DFT results

Task: estimate the SevenNet-l3i5+D3(BJ) (machine-learned potential) result for Mg1 O2 Sr1 [P4/mmm].
Answer: unit cell volume (4 atoms) 55.50 Å³

Q: What does r²SCAN give for Al11 Hg1 Mg17 [Cm]?
A: The unit cell volume (58 atoms) is 1148 Å³.

Task: estimate the r²SCAN+D3 result for Ga1 Y1 [Cmcm].
Answer: unit cell volume (8 atoms) 188.2 Å³

Task: estimate the AM05 result for VWO2 [R-3m].
Answer: unit cell volume (hexagonal axes) 124.9 Å³ and number of atoms in the cell 12

Task: estimate the GGA-PBEsol result for chalcopyrite CdSnP2 [I-42d].
Answer: unit cell volume (Z = 4) 400.8 Å³ and volume per atom 25.05 Å³

Task: estimate the SevenNet-0 (machine-learned potential) result for Pt1 Te1 [P63/mmc].
Answer: unit cell volume (4 atoms) 89.39 Å³

Task: estimate the r²SCAN result for Nb3 Sb2 Te5 [I-43m].
Answer: unit cell volume 968.0 Å³ and number of formula units Z 4

Task: estimate the r²SCAN result for In3 Pt4 Sr2 [Cmce].
Answer: unit cell volume 777.6 Å³, number of atoms in the cell 36 and volume per atom 21.60 Å³

Task: estimate the revPBE result for N1 Nb1 [P63mc].
Answer: unit cell volume (4 atoms) 53.62 Å³

Task: estimate the r²SCAN result for B2 Cd1 O6 Ti1 [R-3].
Answer: unit cell volume (hexagonal axes) 303.0 Å³ and number of formula units Z 3

Q: What does MACE-MPA-0+D3(BJ) (machine-learned potential) give for Cd1 O3 Sn1 [Pnma]?
A: The unit cell volume (Z = 4) is 246.2 Å³.

Q: What does PET-OMat-S (machine-learned potential) give for Co6 Mn1 Sn3 Zr2 [Immm]?
A: The unit cell volume is 358.0 Å³, the number of formula units Z is 2 and the volume per atom is 14.92 Å³.